r2SCAN+rVV10 with HSE06 band edges run on AgBiSnTe3 (P21/m), Te vacancy, site 2e at 0.73 0.25 0.98, in the growth that favours it most (remark: further charges may be stable; By its imaginary polar vibration the perfect crystal would distort at 0 K, and these numbers are for the undistorted form) finished: E_f(q = +2, EF = E_VBM) = 0.12 eV, E_f(q = 0, EF = E_VBM) = 1.19 eV